Calculated properties

c-boron nitride, O<sub>N</sub>–S<sub>N</sub> center by r2SCAN -> metastable charge-state transition level (+1/+2) referenced to the VBM 3.70 eV, metastable charge-state transition level (0/+1) referenced to the VBM 3.82 eV
RhIrPd (P-3m1, No. 164) by r2SCAN -> N(E<sub>F</sub>) with SOC 1.34 per eV per atom
Na<sub>3</sub>Li<sub>2</sub>I<sub>3</sub>Br<sub>2</sub> (I4/mmm, No. 139) by HSE06 -> calculated bandgap energy 4.73 eV
BaSi2P2 (P42mc), Si vacancy, site 4e at 0.17 0.5 0.61, in the growth that favours it most by r2SCAN with HSE06 band edges (remark: further charges may be stable) -> formation energy (charge +3, Fermi level at VBM) 2.58 eV, formation energy (charge +2, Fermi level at VBM) 1.80 eV, formation energy (charge +1, Fermi level at VBM) 1.94 eV, formation energy (charge 0, Fermi level at VBM) 2.40 eV, formation energy (charge -2, Fermi level at VBM) 4.75 eV
Hf<sub>2</sub>Fe<sub>3</sub>Pt (P6<sub>3</sub>/mmc, No. 194) by r2SCAN -> EFG asymmetry parameter η at the Hf site 0.00, EFG V<sub>zz</sub> (Fe) -3.25 ×10²¹ V/m², EFG asymmetry parameter η at the Fe site 0.56
SrCuZn<sub>2</sub> (R-3m, No. 166) by r2SCAN -> number of electrons in occupied 3d states per Cu atom 9.8, E<sub>F</sub>-referenced center of mass of the occupied Cu 3d partial DOS -3.07 eV, number of electrons in occupied 3d states per Zn atom 10, E<sub>F</sub>-referenced center of mass of the occupied Zn 3d partial DOS -7.48 eV
BaSr<sub>5</sub>Te<sub>6</sub> (C2/m, No. 12) by r2SCAN+SOC -> thermoelectric power of the undoped crystal at 900 K with density-of-states scattering -275 μV/K
CaLa2PtO6 (P21/c), (100) surface by r2SCAN+rVV10 (remark: may be polar) -> surface formation energy 1.65 J/m²
trimolybdenum phosphide (I-42m, No. 121) by r2SCAN -> K<sub>0</sub> 270 GPa
Sr<sub>2</sub>Al<sub>3</sub>Sn (R-3m, No. 166) by r2SCAN -> average Bader volume of Sr 19.9 Å³, average Bader volume of Al 24.4 Å³, average Bader volume of Sn 35.5 Å³
ScRuZn<sub>4</sub> (F-43m, No. 216) by r2SCAN -> bare intraband plasma frequency ħω_p 2.60 eV, lowest volume plasmon energy E<sub>p</sub> 14.92 eV, solar energy absorption of an opaque layer 50 %, T<sub>vis</sub> of a 10 nm film 11 %, mean interband ε″ (800–2500 nm) 12
RbAcTiSe4 (P21/m) by r2SCAN+rVV10 -> number of electrons in occupied 4p states per Rb atom 6.0, VBM-referenced center of mass of the occupied Rb 4p partial DOS -10.19 eV, number of electrons in occupied 6d states per Ac atom 1.8, number of electrons in occupied 5f states per Ac atom 0.5, VBM-referenced center of mass of the occupied Ac 5f partial DOS -2.85 eV, number of electrons in occupied 3d states per Ti atom 2.7